Computed values

Q: What does DFT-r2SCAN give for trigonal ScRh₃Sn₂ (space group P3̄m1)?
A: The electrons per atom (filled shells, Sc 3d) is 1.8, the band centre from the Fermi level (filled shells, Sc 3d) is -2.93 eV, the electrons per atom (filled shells, Rh 4d) is 8.5, the band centre from the Fermi level (filled shells, Rh 4d) is -2.81 eV, the electrons per atom (filled shells, Sn 5s) is 1.3 and the band centre from the Fermi level (filled shells, Sn 5s) is -8.75 eV.

Task: estimate the DFT-r2SCAN result for orthorhombic Sr₄Al₃Ge (space group Pmm2).
Answer: mean Bader charge (Sr) 1.30 e, mean Bader charge (Al) -1.01 e and mean Bader charge (Ge) -2.17 e

Q: What does DFT-r2SCAN give for monoclinic K₂Si₂O₅ (space group Cc)?
A: The electron mass (at 18° from a) is 0.50 m_e and the electron mass (across that direction) is 0.53 m_e.

Task: estimate the r²SCAN+U result for BaMo(BO3)2 (space group P-1).
Answer: elastic constant (C24) 13.9 GPa, elastic constant (C25) -9.2 GPa, elastic constant (C26) 6.8 GPa, elastic constant (C34) -0.1 GPa, elastic constant (C35) -1.1 GPa and elastic constant (C36) 2.2 GPa

Q: What does DFT-r2SCAN give for hexagonal MgO (space group P6₃mc) (at 300 kelvin)?
A: The lattice thermal conductivity is 85 W/(m K), the isotopically pure lattice thermal conductivity is 95 W/(m K), the lattice thermal conductivity in 100 nm grains is 50 W/(m K), the lattice thermal diffusivity is 34 mm²/s, the isochoric heat capacity is 2.52 MJ/(m³ K) and the heat capacity weighted anharmonic linewidth percent of frequency is 0.37.
Measurements on MgO (Fm-3m) find a thermal conductivity of 37 W/(m K) (ceramic, 300 K).

Q: What does r²SCAN+rVV10 give for P63/mmc Zr2InN(0001) on P63/mmc Mg(0001), fit 2?
A: The work of separation is 2.99 J/m², the shortest distance across is 3.18 Å and the contact potential is 0.795 eV.

Task: estimate the DFT-r2SCAN result for a dilute Li impurity in tetragonal Pt₂Si.
Answer: heat of solution of Li -1.12 eV, heat of solution of Li at saturation 0.10 eV, change of volume by one atom of Li -3.1 Å³ and binding energy of Li with a vacancy -0.34 eV

Q: What does DFT-PBEsol give for Ga2Al4N3As3 (space group Cm) (+1.6% uniaxial strain along [100])?
A: The lowest optical phonon at the zone centre (negative if imaginary) is 49.05 cm⁻¹.